First-principles data

Ac3Bi2Te (Immm) by r2SCAN+rVV10 → volume 39 Å³ per atom
VMoSi4C6 (P3m1) by DFT-HSE06 → lowest zone-center optical phonon frequency (negative if imaginary) 87.56 1/cm
full-Heusler FeCo2Ge, molybdenum dopant on an iron site (Mo_Fe), 1 in every 8 substituted by PBEsol+DMFT → maximum PM-phase persistent d-shell moment 2.563 Bohr magnetons, largest instantaneous d-electron local moment 2.748 Bohr magnetons
Fe3Pt4 (I4/mmm) by DFT-r2SCAN → calculated band gap Eg 0.0 eV
NiNCl2 (C2/m) by DFT-HSE06 → magnitude of the largest Ni magnetic moment within atomic spheres 1.68 Bohr magnetons, magnitude of the largest Cl magnetic moment within atomic spheres 0.14 Bohr magnetons
Bi2PaMoO8 (Cmmm) by DFT-r2SCAN → electron band mass 0.72 m0
non-crystalline Si0.71Al0.29O0.4N0.97 by r2SCAN+rVV10 (remark: a learned potential made the glass) → isochoric specific heat capacity from harmonic phonons at 100 K 0.183 J/(g K), isochoric specific heat capacity from harmonic phonons at 150 K 0.341 J/(g K), isochoric specific heat capacity from harmonic phonons at 200 K 0.485 J/(g K), isochoric specific heat capacity from harmonic phonons at 250 K 0.610 J/(g K), isochoric specific heat capacity from harmonic phonons at 300 K 0.715 J/(g K), isochoric specific heat capacity from harmonic phonons at 400 K 0.870 J/(g K)
Fm-3m NaBr(100)/R-3m Bi2Se3(0001) stack by r2SCAN+rVV10 with HSE06 band edges → valence band offset (NaBr relative to Bi2Se3) -1.04 eV, conduction band offset (NaBr relative to Bi2Se3) 4.08 eV
Sr3NF3(210) surface (Pm-3m), outermost layer F (out of SrF2), subsurface SrF (out of Sr2NF) and SrF2, from the bulk band edges by DFT-r2SCAN → CBM depth below vacuum 1.5 eV
Cmcm NbB(111) grown on P6_3mc InN(10-10) by r2SCAN+rVV10 (remark: this method failed a lab check: work of separation) → work of separation 3.07 J/m^2
Ga2O3, Ti migration by the vacancy mechanism, β-phase, on Ga's site, paired with a vacancy of Ga, charge -2 by RPA+ on HSE06's orbitals (remark: r2SCAN's value in the smaller cell, where this and the later corrections are taken, differs from the larger cell's by 0.23 eV; this method missed its lab check) → activation energy for migration along [0 1 0] 2.59 eV
Ca2Ag2SeTeF2 (P4mm), at the lattice parameters of Sr2Ag2SeTeF2 by PET-MAD-S 1.6 (machine-learned potential) → lowest zone-center optical phonon frequency (negative if imaginary) 39.10 1/cm